First-principles data

We ran r2SCAN+rVV10 on the rubidium calcium bromide Rb<sub>4</sub>CaBr<sub>6</sub> in R-3c, rhombohedral and found that its formation energy relative to the convex hull is 0.0 meV atom⁻¹, its cohesive energy is 3.41 eV/atom and its density is 3.56 g/cm^3.
We ran r2SCAN+rVV10 on Ba<sub>2</sub>Ca<sub>2</sub>BiSbS in I4mm, tetragonal and found that its formation energy relative to the convex hull is 0.0 meV atom⁻¹, its cohesive energy is 4.07 eV/atom, its density is 4.80 g/cm^3 and its formation energy per atom including spin-orbit coupling is -1.594 eV/atom.
We ran r2SCAN+rVV10 on Nb<sub>3</sub>SeI<sub>4</sub>Br<sub>3</sub> in P3m1, trigonal and found that its formation energy relative to the convex hull is 0.0 meV atom⁻¹, its cohesive energy is 3.95 eV/atom, its density is 5.73 g/cm^3 and its formation energy per atom including spin-orbit coupling is -0.918 eV/atom.
We ran r2SCAN+U+rVV10 on NaCu<sub>2</sub>TeCl<sub>8</sub> in P-1, triclinic and found that its formation energy relative to the convex hull is 44 meV atom⁻¹, its density is 3.19 g/cm^3 and its formation energy per atom including spin-orbit coupling is -0.906 eV/atom.